DFT results

HSE06 + spin-orbit coupling gives electrons in Cu2GaAlO4 in P-3m1 a S at carrier concentration 1e+18 cm⁻³ and T = 900 K of -561 uV/K, a S at carrier concentration 1e+19 cm⁻³ and T = 900 K of -364 uV/K and a S at carrier concentration 1e+20 cm⁻³ and T = 900 K of -177 uV/K.

r2SCAN+rVV10 gives FrLiI2 in P4/nmm, no. 129 an electron eff. mass (ab plane) of 0.30 m_e and an effective electron mass in the c direction of 0.37 m_e.

GGA-PBEsol gives the Ti5GeSb2 (101) surface in I4/mcm, no. 140 (9.2 Å film) a DOS within ~0.2 eV of E_F of 1.190 states/eV per atom.

r²SCAN gives Mg5Rh6P in Immm a ρλ figure of merit along the worst transport axis of 19.6 ×10⁻¹⁶ Ω m².

r²SCAN predicts that TbAuAl in Pnma, no. 62 has a bare plasma frequency ω_pl of 3.43 eV, a Fermi velocity v_F (rms) of 4.23 ×10⁵ m/s, a bulk resistivity × electron mean free path of 19.0 ×10⁻¹⁶ Ω m², a plasma frequency along the direction where it is lowest of 2.62 eV, an ω_p,max of 4.48 eV and a ρλ along the most favorable axis of 11.0 ×10⁻¹⁶ Ω m².

r²SCAN predicts that the (105) surface of ErNi2Ge2 in I4/mmm (no spin) has a vacuum work function of 4.11 eV.

r²SCAN gives AgInSn3 in C2/m a main component V_zz of the EFG tensor at Ag of 1.34 ×10²¹ V/m², an EFG asymmetry parameter η at the Ag site of 0.53, a main component V_zz of the EFG tensor at In of 7.07 ×10²¹ V/m², an EFG asymmetry parameter η at the In site of 0.35, a magnitude of the In quadrupole coupling constant of 132 MHz and a highest In NQR frequency of 21.8 MHz.

r2SCAN+rVV10 predicts that RbCu2TaTe4 in Ama2, no. 40 (remark: without LO-TO splitting) has a highest phonon wavenumber at q = 0 (without LO–TO splitting) of 231 1/cm.

r2SCAN+rVV10 predicts that a film of hexagonal BaNiO3(10-10) on rhombohedral RbSmS2(10-14) has a work of separation W_sep of 0.45 J/m^2, a shortest film–substrate distance of 2.48 angstrom and an interface dipole potential step ΔV of -1.06 eV.

r²SCAN gives Sr3CaGa2 in Immm an average volume per atom of 35.9 Å3/atom.

r²SCAN predicts that Rb4Y3PuO8 in R-3m has a magnetic polarization J of 0.21 T.

HSE gives MgZrRuRh in F-43m, no. 216 a heat of formation of -0.74 eV/atom.

r²SCAN gives LaBi2TaO7 in Imma, no. 74 a ⟨q_Bader⟩(La) of 2.18 e, a ⟨q_Bader⟩(Bi) of 1.98 e, a ⟨q_Bader⟩(Ta) of 3.04 e and a ⟨q_Bader⟩(O) of -1.31 e.

r2SCAN, from the Fermi surface predicts that Cu2BN in P-3m1, no. 164 has a ⟨ω_p⟩ of 5.40 eV.

r2SCAN+U gives MnTaO5 in Pnma, no. 62 a size of the spin moment per manganese atom with spin-orbit interaction included of 1.43 μB.

r2SCAN+rVV10 gives Rb2Ca3Br8 in C2/m a main component V_zz of the EFG tensor at Rb of -2.65 ×10²¹ V/m², an EFG asymmetry parameter η at the Rb site of 0.17, a magnitude of the Rb quadrupole coupling constant of 8.54 MHz and a highest Rb NQR frequency of 4.29 MHz.